Computed values

Within PET-MAD-S 1.6 (machine-learned potential), AlCNW (P3m1) is found to have an elastic stiffness coefficient c44 of 54.26 GPa, a ν_VRH of 0.326, a longitudinal sound velocity v_l (polycrystalline) of 6.465 km s⁻¹, a polycrystalline transverse sound velocity of 3.283 km s⁻¹ and a Debye temperature Θ_D from the average sound velocity of 482.2 K.
Within GGA-PBEsol, CaHf3S6 (C2/m) is found to have a density ρ of 5.86 g/cc and a Fermi-level density of states of 0.32 per eV per atom.
Within VASP (PBEsol), germanium containing 10^19.92 gallium atoms per cm³ and grown at 800 °C is found to have a common logarithm of the number of holes per cubic centimeter of 19.92, a log10 of the solubility limit in cm⁻³ of 20.90 and a μ − μ_sat of -0.690 eV.
LuRu2Sc (Fm-3m) was studied in r²SCAN, where its formation enthalpy equals -0.5 eV per atom.